Simulation summary

Ba3 Cu3 O12 Sc4 (I4/mcm) | r2SCAN meta-GGA | average volume per atom: 13.5 Å³/atom
LaNiGe2Sn (I4mm) | r2SCAN+rVV10 | average volume per atom: 20.3 Å³/atom
Be1 Hg3 S2 Se2 (R3m) | PET-MAD-S 1.6+D3(BJ) (machine-learned potential) | average volume per atom: 24.2 Å³/atom
ZrTe2I2 (C2/m) | r2SCAN+rVV10 | average volume per atom: 35.1 Å³/atom
F1 Lu1 O3 Se1 (P2₁/m) | r2SCAN+rVV10 | average volume per atom: 15.7 Å³/atom
CsScSe2 (R-3m) | r2SCAN meta-GGA | average volume per atom: 29.4 Å³/atom
C17H15NO (P-1) | r2SCAN+rVV10 | average volume per atom: 9.0 Å³/atom
C6 Ge2 Hf2 Ta5 (P3̄m1) | r2SCAN+rVV10 | average volume per atom: 12.6 Å³/atom
Ge1 Ni2 Zr1 (P6₃/mmc) | DFT (PBEsol) | average volume per atom: 14.0 Å³/atom
Ir1 Mn4 Nb1 (F4̄3m) | r2SCAN meta-GGA | average volume per atom: 13.8 Å³/atom
YSeS (I4/mmm) | r2SCAN meta-GGA | average volume per atom: 21.4 Å³/atom
SnSi3 (P-6m2), +0.5% uniaxial strain along [0001] | PET-OMat-S (machine-learned potential) | average volume per atom: 24.0 Å³/atom
Ca1 Pt1 Zn3 (Cmcm) | r2SCAN meta-GGA | average volume per atom: 18.6 Å³/atom
Ge2 La2 N2 Pd1 Pt1 (P4̄m2) | PET-OMat-S (machine-learned potential) | average volume per atom: 17.8 Å³/atom
Cu1 Sb1 Sr1 (P6₃/mmc) | r2SCAN+rVV10 | average volume per atom: 25.7 Å³/atom
As1 Cd1 P1 Sn1 (I2₁2₁2₁) | r2SCAN+rVV10 | average volume per atom: 26.5 Å³/atom
In2 Sn4 Sr3 (C2/m) | r2SCAN meta-GGA | average volume per atom: 32.9 Å³/atom
Co2 Sc2 Zr3 (C2/m) | PET-OMat-S (machine-learned potential) | average volume per atom: 19.6 Å³/atom
Cl2 H1 Rb1 (R3̄m) | r2SCAN+rVV10 | average volume per atom: 33.8 Å³/atom
Br6 Li2 Mo1 (R3̄) | r2SCAN+U+rVV10 | average volume per atom: 25.5 Å³/atom
P3 Sr5 (C2/m) | r2SCAN+rVV10 | average volume per atom: 30.5 Å³/atom
AlNiP (P4/nmm) | HSE06 hybrid DFT | average volume per atom: 13.0 Å³/atom
Al1 Nb1 O6 Ti1 (P4₂nm) | r2SCAN meta-GGA | average volume per atom: 10.3 Å³/atom
Cu2 Ta1 (P6/mmm) | MACE-MPA-0 (machine-learned potential) | average volume per atom: 13.9 Å³/atom